DFT results

Formula, Symmetry, Case, Functional, Mean in-plane tensile surface stress [N/m]
HgIn₄Te₂Se (0 0 1) surface, "P2/m, no. 10", "top layer a half-occupied layer of HgTe, then 2 In", r2SCAN+rVV10, 0.1
Zr₅CN₄ (101̄10) surface, "R3̄m, no. 166", "top layer Zr₅CN₄, then Zr₅CN₄", r²SCAN, 3.5
BaV₄O₉ (1 0 0) surface, "P2/c, no. 13", "top layer a half-occupied layer of Ba, then O", r2SCAN+U, -0.4
Zr₅Te₄ (1 1 0) surface, "I4/m, no. 87", "top layer Te, then Zr", r²SCAN, -0.6
Ca3Pd2P4, C2/m, "(001) surface, ending in P over Ca", r²SCAN, 0.0
Ca2RuO4, P21/c, "(010) surface, ending in O over O and Ca2Ru", r²SCAN, -0.7
V2GeC, P63/mmc, "(10-10) surface, ending in Ge (out of V2Ge) over 2 V (out of V2Ge) and 2 C", r²SCAN, 2.3
Sc₅ZrIn₆ (0 0 1) surface, "Immm, no. 71", "top layer Sc₂In₂, then ScZrIn₂", r²SCAN, 2.1
Y₄Mg₃Ru₂ (1 0 0) surface, "P2/m, no. 10", "top layer a half-occupied layer of Mg, then Y", r²SCAN, 1.4
Ba3YIr2O9, P63/mmc, "(10-10) surface, ending in 2 Ba (out of Ba2Ir2) over 2 O, 2 O, 2 Ir (out of Ba2Ir2) and 4 O", r²SCAN, 0.9
CaMg₂Ag (0 1 0) surface, "Cmcm, no. 63", "top layer Ca, then 2 Mg", r²SCAN, 0.3
Gd₂Ni₂In (0 0 1) surface, "Cmmm, no. 65", "top layer a half-occupied layer of Gd, then Ni₂In", r²SCAN, 1.0